r2SCAN predicts that GaCu<sub>2</sub>Ni<sub>2</sub> (space group No. 12) has a unit cell volume (10 atoms) of 114.0 Å³. r2SCAN predicts that InNi<sub>2</sub>Nb<sub>2</sub> (space group No. 127) has a unit-cell volume of 154.4 Å³ and a number of formula units Z of 2. HSE06 predicts that orthorhombic SrCu$_{2}$SiTe$_{4}$ (space group I222) has a cell volume (16 atoms) of 474.9 Å³. PBEsol gives TaCe<sub>3</sub>O<sub>6</sub>Cl<sub>3</sub> (space group No. 176) a cell volume of 387.9 Å³, a number of atoms in the cell of 26 and a volume per atom of 14.92 Å³. r2SCAN+rVV10 predicts that PtNiTa<sub>6</sub> (space group No. 200) has a volume of the unit cell (Z = 1) of 132.8 Å³. PBE predicts that Zr2CoAg (space group Amm2) has a cell volume V of 148.8 Å³, a number of atoms in the cell of 8 and a volume per atom of 18.60 Å³. PBEsol gives NaCl-type SnS a volume of the unit cell of 188.9 Å³, a number of atoms in the cell of 8 and a volume per atom of 23.61 Å³. PET-OMat-S (machine-learned potential) gives Ni<sub>2</sub>Fe (space group No. 139) a conventional cell volume (6 atoms) of 66.16 Å³ and a volume per atom of 11.03 Å³. r2SCAN+rVV10 predicts that Cs<sub>3</sub>OBr (space group No. 194) has a cell volume (10 atoms) of 359.5 Å³ and a volume per atom of 35.95 Å³. PET-OMat-S (machine-learned potential) gives MnZrF6 (space group R-3) a conventional cell volume (hexagonal axes) of 430.6 Å³, a number of formula units Z of 3 and a volume per atom of 17.94 Å³. revPBE+D3(BJ) gives Nowotny–Juza ZnLiN a volume of the conventional unit cell of 111.7 Å³, a number of formula units Z of 4 and a volume per atom of 9.306 Å³. GFN1-xTB (tight binding) gives SnGeSi<sub>22</sub> (space group No. 1) a volume of the conventional unit cell of 537.3 Å³ and a number of atoms in the cell of 24. r2SCAN gives NiPt2 (space group Pm) a unit cell volume (Z = 4) of 168.0 Å³. PBEsol predicts that Ga<sub>2</sub>CoNi (space group No. 123) has a unit cell volume of 46.71 Å³ and a number of atoms in the cell of 4. PBEsol gives CuMn<sub>2</sub>V<sub>6</sub>Ti<sub>6</sub> (space group No. 69) a unit cell volume of 820.5 Å³ and a number of formula units Z of 4. PET-MAD-S 1.6 (machine-learned potential) predicts that Bi<sub>2</sub>AcLi<sub>3</sub> (space group No. 164) has a unit cell volume (Z = 1) of 156.9 Å³. MACE-MPA-0 (machine-learned potential) gives GaRbH (space group No. 166) (remark: doubtful: it relaxed to a cell whose proportions differ from the given one's by over 8%) a volume of the unit cell (hexagonal axes) of 446.7 Å³, a number of formula units Z of 6 and a volume per atom of 24.81 Å³. r2SCAN predicts that Mg2FeAl3S8 (space group Imm2) has a unit cell volume of 521.6 Å³ and a number of formula units Z of 2. r2SCAN+rVV10 predicts that MoHf<sub>3</sub>As<sub>6</sub> (space group No. 129) has a unit-cell volume (20 atoms) of 363.8 Å³. mBEEF predicts that Ta<sub>3</sub>C<sub>2</sub> (space group No. 127) has a cell volume (10 atoms) of 117.3 Å³. PET-OMat-S (machine-learned potential) predicts that Cr<sub>3</sub>NbC<sub>4</sub> (space group No. 12) has a unit cell volume of 150.4 Å³ and a number of formula units Z of 2. PBEsol predicts that Tl<sub>2</sub>Mg<sub>6</sub>N (space group No. 225) has a unit cell volume of 691.7 Å³ and a number of atoms in the cell of 36. BEEF-vdW gives MoTiSe<sub>4</sub> (space group No. 187) a cell volume V of 139.6 Å³ and a number of formula units Z of 1. r2SCAN+rVV10 predicts that ilmenite AgSbO3 (space group R-3) has a unit cell volume (hexagonal axes) of 408.3 Å³ and a number of formula units Z of 6. PET-OMat-S (machine-learned potential) gives Ca4Au4AsP3 (space group Imm2) a unit cell volume (24 atoms) of 519.2 Å³ and a volume per atom of 21.63 Å³. r2SCAN gives IrPbNaH<sub>6</sub> (space group No. 156) a unit-cell volume of 106.1 Å³ and a number of formula units Z of 1. MACE-MPA-0 (machine-learned potential) gives Li<sub>3</sub>NiBa<sub>2</sub>Si<sub>2</sub> (space group No. 156) a volume of the conventional unit cell of 185.6 Å³ and a number of formula units Z of 1. r2SCANh gives Pb2HgSTeSe (space group Cm) a conventional cell volume (Z = 4) of 695.3 Å³. rev-vdW-DF2 gives NiO (space group No. 129) a conventional cell volume (4 atoms) of 41.63 Å³. MACE-MPA-0 (machine-learned potential) predicts that AuZn3 (space group Pm-3m) has a unit cell volume (4 atoms) of 61.44 Å³. r2SCAN+rVV10 predicts that AlGaTe<sub>3</sub> (space group No. 9) has a unit cell volume of 628.6 Å³ and a number of formula units Z of 4. optB88-vdW predicts that LaCsP<sub>4</sub>O<sub>12</sub> (space group No. 4) has a cell volume V (Z = 2) of 591.1 Å³ and a volume per atom of 16.42 Å³.